DFT results

r2SCAN meta-GGA predicts that UNpMnFe (space group F-43m) has a CIE L* of 84, a color coordinate a* of 0.00, a CIELAB yellow-blue coordinate b* of 4 and a CIELAB chroma of 4.

r2SCAN meta-GGA gives SrMg₃Ag₉ (space group No. 12) a CIE L* of 94, a color coordinate a* of 0.00, a CIELAB yellow-blue coordinate b* of 2 and a CIELAB chroma of 2.

r2SCAN meta-GGA predicts that Mg₃Au₂Ga₄ (space group No. 12) has a CIE L* of 86, a color coordinate a* of 0.00, a CIELAB yellow-blue coordinate b* of 0.00 and a CIELAB chroma of 0.00.

r2SCAN+rVV10 gives GaMo₃Te₃ (space group No. 176) a CIE L* of 76, a color coordinate a* of 1, a CIELAB yellow-blue coordinate b* of -1 and a CIELAB chroma of 1.

r2SCAN meta-GGA gives ScHf₄S₈ (space group No. 166) a CIE L* of 46, a color coordinate a* of 5, a CIELAB yellow-blue coordinate b* of -25 and a CIELAB chroma of 25.

r2SCAN meta-GGA predicts that Ba₂Pd₆ZnP (space group No. 166) has a CIE L* of 76, a color coordinate a* of 2, a CIELAB yellow-blue coordinate b* of -1 and a CIELAB chroma of 2.

r2SCAN meta-GGA gives ScFe₅ (space group No. 216) a CIE L* of 81, a color coordinate a* of 6, a CIELAB yellow-blue coordinate b* of 4 and a CIELAB chroma of 7.

r2SCAN+rVV10 predicts that Ba₂Pd₃InSb₄ (space group No. 115) has a CIE L* of 71, a color coordinate a* of 1, a CIELAB yellow-blue coordinate b* of 2 and a CIELAB chroma of 2.

r2SCAN meta-GGA gives CaAu₅In (space group No. 119) a CIE L* of 86, a color coordinate a* of -2, a CIELAB yellow-blue coordinate b* of 9 and a CIELAB chroma of 10.

r2SCAN meta-GGA gives Ti₂CuAl₃ (space group No. 166) a CIE L* of 78, a color coordinate a* of -1, a CIELAB yellow-blue coordinate b* of 5 and a CIELAB chroma of 5.

r2SCAN meta-GGA gives Ca₂Ni₃Ge₅ (space group No. 72) a CIE L* of 75, a color coordinate a* of 3, a CIELAB yellow-blue coordinate b* of 4 and a CIELAB chroma of 5.

r2SCAN meta-GGA predicts that Co₂IrSb₆ (space group No. 162) has a CIE L* of 78, a color coordinate a* of -2, a CIELAB yellow-blue coordinate b* of -5 and a CIELAB chroma of 6.

r2SCAN meta-GGA gives Ba₂MgAu₃Ge₄ (space group No. 115) a CIE L* of 72, a color coordinate a* of 3, a CIELAB yellow-blue coordinate b* of 0.00 and a CIELAB chroma of 3.

r2SCAN meta-GGA predicts that SrScRh₂ (space group No. 123) has a CIE L* of 74, a color coordinate a* of 2, a CIELAB yellow-blue coordinate b* of 7 and a CIELAB chroma of 7.

r2SCAN meta-GGA gives LaPdPtGa (space group No. 187) a CIE L* of 70, a color coordinate a* of 6, a CIELAB yellow-blue coordinate b* of 0.00 and a CIELAB chroma of 6.

r2SCAN meta-GGA predicts that Sr₂Au₃Sn (space group No. 25) has a CIE L* of 73, a color coordinate a* of 6, a CIELAB yellow-blue coordinate b* of 0.00 and a CIELAB chroma of 6.

r2SCAN meta-GGA predicts that LaCoZn₂Ga (space group No. 123) has a CIE L* of 76, a color coordinate a* of 0.00, a CIELAB yellow-blue coordinate b* of 5 and a CIELAB chroma of 5.

r2SCAN meta-GGA gives ZrIrPdIn (space group F-43m) a CIE L* of 70, a color coordinate a* of 5, a CIELAB yellow-blue coordinate b* of -2 and a CIELAB chroma of 5.

r2SCAN meta-GGA gives Sc4Ni2Pt (space group R-3m) a CIE L* of 72, a color coordinate a* of 1, a CIELAB yellow-blue coordinate b* of 3 and a CIELAB chroma of 3.

r2SCAN meta-GGA gives Cu₂MgSnSe₄ (space group No. 111) a CIE L* of 54, a color coordinate a* of 2, a CIELAB yellow-blue coordinate b* of -1 and a CIELAB chroma of 2.

r2SCAN meta-GGA predicts that Zr2NbFe5B2 (space group P4/mbm) has a CIE L* of 81, a color coordinate a* of -1, a CIELAB yellow-blue coordinate b* of 0.00 and a CIELAB chroma of 1.

r2SCAN meta-GGA predicts that La₈IrAg₂ (space group No. 12) has a CIE L* of 84, a color coordinate a* of -1, a CIELAB yellow-blue coordinate b* of 6 and a CIELAB chroma of 6.

r2SCAN meta-GGA gives La₂ScHfP₄ (space group No. 10) a CIE L* of 68, a color coordinate a* of -1, a CIELAB yellow-blue coordinate b* of -1 and a CIELAB chroma of 2.

r2SCAN meta-GGA gives VRh₆Zn (space group No. 123) a CIE L* of 90, a color coordinate a* of 0.00, a CIELAB yellow-blue coordinate b* of 1 and a CIELAB chroma of 1.